Formula; Space group; Case; Theory; Remark; Result
BaSrCaMgSi2O8; P3m1, No. 156; -; r2SCAN; -; "B/G 1.63; longitudinal elastic wave velocity (v_l) 6.81 km/s; transverse sound velocity 3.96 km/s; Debye velocity 4.39 km/s; θ_D 560 K; κ_ph,min 1.5 W/(m·K)"
La3As2Se; P-3m1, No. 164; -; r2SCAN+rVV10; -; density of states at the Fermi level 0.30 per eV per atom
Ge2MoO6; C2/c; (100) surface, ending in half a plane of O over Ge, half a plane of O and O; r2SCAN+U; -; mean in-plane tensile surface stress 0.7 N/m
Cu2MnSnTe4; I-42m, No. 121; -; r2SCAN+rVV10; without LO-TO splitting; ω_max(Γ) 208 cm⁻¹